Computed values

According to r2SCAN, iron diarsenide (space group Pnnm) (remark: without LO-TO splitting) has a maximum zone-center phonon frequency (no LO-TO splitting) of 338 cm⁻¹.